At the EAM (force field) level, AuNi3 in Pm-3m shows a unit cell volume (4 atoms) of 49.50 Å³. According to optB86b-vdW, 2H-NbS2 in P63/mmc has a volume of the unit cell (Z = 2) of 113.8 Å³. According to PET-OMAD-S (machine-learned potential), rocksalt LaS has a unit-cell volume of 197.6 Å³ and a number of atoms in the cell of 8. At the DFT (PBEsol) level, Ag4Co3IrTe8 in R-3m shows a unit cell volume (hexagonal axes) of 1183 Å³ and a number of formula units Z of 3. At the r2SCAN meta-GGA level, MnMgTe2 in R-3m, rhombohedral shows a unit cell volume (hexagonal axes) of 308.8 Å³, a number of formula units Z of 3 and a volume per atom of 25.73 Å³. According to r2SCAN meta-GGA, Ti11O18 in P1 has a unit cell volume (Z = 1) of 305.1 Å³. At the PET-OMat-S (machine-learned potential) level, TiMoCN in P2/m, monoclinic shows a conventional cell volume (Z = 2) of 80.38 Å³. At the DFT (PBEsol) level, PbSiC2 in P3m1, trigonal shows a cell volume V (Z = 1) of 55.64 Å³. According to r2SCAN meta-GGA, GaMg4AgY3K3Se3S9 in P3, trigonal has a volume of the unit cell of 601.7 Å³ and a number of atoms in the cell of 24. At the AM05 level, ordered In0.25Ga0.75P0.25Sb0.75 in Pmm2, orthorhombic shows a cell volume of 222.7 Å³ and a number of atoms in the cell of 8. At the DFT (PBE) level, ordered HfTa0.5Nb0.5C2 in Cmmm, orthorhombic shows a unit-cell volume (16 atoms) of 189.3 Å³. At the DFT (PBEsol) level, rocksalt CdTe in Fm-3m, cubic shows a unit cell volume of 214.2 Å³ and a number of formula units Z of 4.